With r²SCAN+rVV10 shifted to the HSE06 gap, we obtain for C₄H₄O₄ (space group P2₁/c, #14) a static refractive index n(0) of 1.70, an ε_inf of 2.88, a refractive index at a wavelength of 589 nm of 1.73, a long-wavelength birefringence of 0.496, a birefringence at 589 nm of 0.552 and a constringence of 26.
Calculations on RbSn₂BrCl₄ (space group I4/mcm, #140) with r²SCAN+rVV10 shifted to the HSE06 gap yield a static refractive index n(0) of 2.07, an ε_inf of 4.29, a refractive index at a wavelength of 589 nm of 2.17, a long-wavelength birefringence of 0.138, a birefringence at 589 nm of 0.194 and a constringence of 13.
With r²SCAN shifted to the HSE06 gap, we obtain for KNaGa₂H₈ (space group R3̄m, #166) a static refractive index n(0) of 1.69, an ε_inf of 2.86, a refractive index at a wavelength of 589 nm of 1.72, a long-wavelength birefringence of 0.018, a birefringence at 589 nm of 0.021 and a constringence of 30.
Calculations on BiGaRh₂S₆ (space group P2₁/m, #11) with r²SCAN shifted to the HSE06 gap yield a static refractive index n(0) of 3.31, an ε_inf of 11.0, a refractive index at a wavelength of 589 nm of 4.32, a long-wavelength birefringence of 0.319, a birefringence at 589 nm of 0.598 and a direct-transition absorption onset at α = 1 × 10⁴ cm⁻¹ of 1.99 eV.
With r²SCAN+U+rVV10 shifted to the HSE06 gap, we obtain for TlMgFeCl5 (space group C2/c) a static refractive index n(0) of 1.82, an ε_inf of 3.32, a refractive index at a wavelength of 589 nm of 1.86, a long-wavelength birefringence of 0.039, a birefringence at 589 nm of 0.042 and a constringence of 32.
Calculations on BiMgMnO₆ (space group P1̄, #2) with r²SCAN shifted to the HSE06 gap yield a static refractive index n(0) of 2.91, an ε_inf of 8.49, a refractive index at a wavelength of 589 nm of 2.24, a long-wavelength birefringence of 0.986, a birefringence at 589 nm of 0.459 and a direct-transition absorption onset at α = 1 × 10⁴ cm⁻¹ of 1.35 eV.
Calculations on Ge3(PO4)F3 (space group R3) with r²SCAN shifted to the HSE06 gap yield a static refractive index n(0) of 1.73, an ε_inf of 3.00, a refractive index at a wavelength of 589 nm of 1.77, a long-wavelength birefringence of 0.005, a birefringence at 589 nm of 0.002 and a constringence of 31.
Calculations on NaTbSnCl6 (space group P-31c) with r²SCAN+rVV10 shifted to the HSE06 gap yield a static refractive index n(0) of 1.89, an ε_inf of 3.57, a refractive index at a wavelength of 589 nm of 1.95, a long-wavelength birefringence of 0.017, a birefringence at 589 nm of 0.016 and a constringence of 20.
Calculations on CsBe₂(HPO₄)(PO₄) (space group P1̄, #2) with r²SCAN shifted to the HSE06 gap yield a static refractive index n(0) of 1.58, an ε_inf of 2.49, a refractive index at a wavelength of 589 nm of 1.59, a long-wavelength birefringence of 0.022, a birefringence at 589 nm of 0.022 and a constringence of 89.
With r²SCAN+rVV10 shifted to the HSE06 gap, we obtain for C10H4F2 (space group P21/c) a static refractive index n(0) of 1.91, an ε_inf of 3.64, a refractive index at a wavelength of 589 nm of 2.01, a long-wavelength birefringence of 0.529, a birefringence at 589 nm of 0.633 and a constringence of 10.
With r²SCAN+rVV10 shifted to the HSE06 gap, we obtain for K₄VS₄ (space group P4₂/nmc, #137) a static refractive index n(0) of 1.91, an ε_inf of 3.67, a refractive index at a wavelength of 589 nm of 2.06, a long-wavelength birefringence of 0.016, a birefringence at 589 nm of 0.081 and a direct-transition absorption onset at α = 1 × 10⁴ cm⁻¹ of 2.09 eV.
With r²SCAN+rVV10 shifted to the HSE06 gap, we obtain for Rb₃Pm₃ZrS₈ (space group R3̄m, #166) a static refractive index n(0) of 2.21, an ε_inf of 4.88, a refractive index at a wavelength of 589 nm of 2.35, a long-wavelength birefringence of 0.157, a birefringence at 589 nm of 0.210 and a direct-transition absorption onset at α = 1 × 10⁴ cm⁻¹ of 3.12 eV.